First-principles data

crystal	symmetry	theory	energy relative to the P3m1 structure [meV/atom]
zinc-blende ZnS	F-43m	PBEsol	-1.05